Calculations on La2CrPd3As4 (space group P-4m2) with r2SCAN meta-GGA yield an ωp of 3.29 eV, an rms band velocity at the Fermi level of 4.82 ×10⁵ m/s, a product of resistivity and mean free path of 23.6 ×10⁻¹⁶ Ω m², a minimum unscreened plasma frequency of 2.10 eV, a largest principal value of ωp of 3.75 eV and a best-axis ρλ of 18.2 ×10⁻¹⁶ Ω m².

Calculations on Sn2Pt2Sr3 (space group Pbcm) with r2SCAN meta-GGA yield an ωp of 1.90 eV, an rms band velocity at the Fermi level of 3.15 ×10⁵ m/s, a product of resistivity and mean free path of 46.6 ×10⁻¹⁶ Ω m², a minimum unscreened plasma frequency of 1.01 eV, a largest principal value of ωp of 2.68 eV and a best-axis ρλ of 26.5 ×10⁻¹⁶ Ω m².